First-principles data

r2SCAN+U predicts that BiCrO3 (R3c) has a C11 of 269 GPa, a C12 of 130 GPa, a C13 of 77.4 GPa, a C33 of 180 GPa, a C44 of 87.5 GPa and a C14 of -1.4 GPa.
r2SCAN predicts that ZnMn4Se8 (#216) has a bulk modulus B_0 of 51 GPa.
r2SCAN predicts that LaNb2Al4 (#139) has a reflectance trough wavelength of 610 nm and a reflectance at the dip of 47 %.
r2SCAN gives Ba2Ge (#62) a Δa/a (%) per 1% ΔV/V of 0.45, a relative change in lattice constant b (%) for a volume expansion of 1% of 0.32 and a Δc/c_0 in percent at a ΔV/V_0 of 1% of 0.24.
PET-OMat-S (machine-learned potential) gives Ag2InGaTe4 (I-42m) a bulk modulus B_0 of 38 GPa.
r2SCAN+rVV10 predicts that BiIn3Te6 (#11) has a shear elastic modulus of 10.9 GPa, an elastic modulus (E) of 28.5 GPa, a negative ratio of transverse to axial strain of 0.31, a theoretical density of 6.66 g/cc, a bulk modulus of 22.7 GPa and an elastic anisotropy (universal index) of 3.3.
PET-MAD-S 1.6 (machine-learned potential) gives Sn4SiGe3 (#25) (strained +4.5% in shear between [001] and [100]) an E_strain of 5.658 meV atom⁻¹ and a shear stress component of 1.481 GPa.
r2SCAN+rVV10 predicts that CsLiPuSe3 (#63) has a m_h* (∥ c) of 0.93 m₀ and a hole effective mass along a of 1.4 m₀.
r2SCAN+U gives V3Si2O8 (#7) (temp. 600 K) a heat-carrier mean free path (median) of 36 nm, a median group speed of heat-conducting phonon modes of 4.5 km s⁻¹ and a τ_median of heat-conducting phonons of 7.3 ps.
PBE0 gives a carbon-for-oxygen substitution complexed with a calcium-for-gallium substitution in monoclinic gallium oxide a binding energy E_b for C(O)^+ + Ca(Ga)^- -> (C(O)–Ca(Ga))^0 (isolated defects minus complex) of 0.77 eV and a binding energy E_b for C(O)^- + Ca(Ga)^- -> (C(O)–Ca(Ga))^2- (isolated defects minus complex) of -1.01 eV.
r2SCAN gives KLiBaH4 (#63) a size of the Li NMR quadrupolar coupling C_Q of 0.114 MHz, a Li NQR frequency ν_NQR (highest line) of 0.058 MHz, a V_zz at the Ba nucleus of -3.51 ×10²¹ V/m², an asymmetry parameter of the electric field gradient at Ba of 0.30, a size of the Ba NMR quadrupolar coupling C_Q of 20.0 MHz and a Ba NQR frequency ν_NQR (highest line) of 10.2 MHz.
r2SCAN predicts that HfPb2GeO8 (#35) has a theoretical density of 8.868 g/cc, an average nearest-neighbour interatomic distance of 1.993 Å, an a-axis lattice constant of 6.769 Å, a lattice parameter b of 6.776 Å, a c lattice constant of 6.479 Å and an average distance from the Pb site to its 6 nearest neighbors of 2.171 Å.